Within DFT-r2SCAN, Ge3La2N2Ru4Si (Amm2, no. 38) is found to have a mean Ge NN distance of 1.863 angstrom.